Ru [Fm-3m, no. 225] / RPA@r2SCAN / E − E_hcp: 108.4 meV/atom